* ytterbium (Fm3̄m): vdW-DF2 longitudinal speed of sound 2.16 km/s, transverse speed of sound 1.23 km/s, Debye temperature 115 K; vs expt.: Yb (fcc, Fm-3m): longitudinal speed of sound = 1820 m/s; Yb (phase not stated): Debye temperature = 120 K (calorimetric, low-temperature limit)
* spinel cadmium chromite (Fd3̄m), on the r2SCAN+U structure: r2SCAN+U with independent particles and G0W0's gap, where absorption reaches 1 per μm (remark: by direct transitions alone, 0.39 eV above the indirect gap) calculated optical gap 3.43 eV
* SrCu2GeS4 (P3221): DFT (r2SCAN) elastic constant (C11) 107 GPa, elastic constant (C12) 40.2 GPa, elastic constant (C13) 43.6 GPa, elastic constant (C33) 114 GPa, elastic constant (C44) 32.3 GPa, elastic constant (C14) -1.5 GPa
* PtSiS (Pca2₁): DFT (r2SCAN) volume 16.3 Å³ per atom
* RhCo₂MgC (P4/mmm): DFT (r2SCAN) elastic constant (C11) 299 GPa, elastic constant (C12) 112 GPa, elastic constant (C13) 79.9 GPa, elastic constant (C33) 413 GPa, elastic constant (C44) 81.8 GPa, elastic constant (C66) 71.1 GPa
* RbZn₂HP₂O₈ (P1̄), H self-interstitial, in the growth that favours it most: r2SCAN with HSE06 band edges formation energy with Fermi level in mid gap 1.22 eV
* Cr₇Ge (Pm3̄), +1% biaxial strain in the (001) plane: DFT (r2SCAN) lowest optical phonon at the zone centre (negative if imaginary) 154.9 cm⁻¹
* Sn₂AuNiSr (P4/nmm): DFT (r2SCAN) volume 22.5 Å³ per atom